DFT results

Cl₆In₂NpRb (R3)
functional: r²SCAN+rVV10
net spin moment: 0.40 μB/atom

Ag₂S₄SnZn (I4̄2m), +1% biaxial strain in (110), no Poisson relaxation
functional: vdW-DF3-opt1
E(ε) − E(0): 1.270 meV/atom
mean in-plane stress σ∥ (positive = tensile): 1.443 GPa

Ba2AuP3 (P21/c)
functional: r²SCAN+rVV10
single-crystal elastic constant C11: 84.9 GPa
single-crystal elastic constant C12: 38.8 GPa
single-crystal elastic constant C13: 32.5 GPa
single-crystal elastic constant C22: 136 GPa
single-crystal elastic constant C23: 38.4 GPa
single-crystal elastic constant C33: 85.0 GPa

NaO₂Ru (C2/m)
functional: r²SCAN+DMFT at 600 K, paramagnetic, with an assumed rate for phonons
electrical resistivity at 600 K from dynamical mean-field theory: 581 μΩ·cm

Ca₃NiSn₄ (Pmmn)
functional: r²SCAN
atomic volume: 26.1 Å³ per atom

Mn₂Cm₂O₇ (Fd3̄m)
functional: r²SCAN+U
reflectance at a wavelength of 450 nm: 24 %
reflectance at a wavelength of 550 nm: 23 %
reflectance at a wavelength of 633 nm: 24 %
reflectance at a wavelength of 650 nm: 25 %

BeP2 (C2/c), neutral Be vacancy, site 8f at 0.08 0.19 0.08, Be-rich
functional: r²SCAN
formation energy before relaxation: 3.44 eV
ΔM_tot: 0.0 μB

C₆H₁₀CuLi₂O₁₁ (P1̄)
functional: r²SCAN+rVV10
average Li Bader charge: 0.91 e
average Cu Bader charge: 1.27 e
average H Bader charge: 0.42 e
average C Bader charge: 1.14 e
average O Bader charge: -1.28 e

Cu₂Ga₇Y₃ (Cmmm)
functional: r²SCAN
Ga 4p electron count per atom (filled states): 2.2
mean energy of the filled gallium 4p states measured from the Fermi level: -2.96 eV

Cu₂HgGe₀.₄Sn₀.₆S₄ (I4̄2m), random solid solution
functional: r²SCAN
mixing energy: 2.7 meV/atom
ΔH_mix/[x(1 − x)]: 0.090 eV per shared site
D_calc: 5.57 g/cm³
excess volume relative to Vegard's law: 0.0 %

monoclinic LaO₄Ta, (001)-oriented surface, O termination above La
functional: r²SCAN
mean in-plane tensile surface stress: 1.5 N/m

Ir₂O₇Sn (P4₂/mmc)
functional: r²SCAN+rVV10
net spin moment: 0.00 μB/atom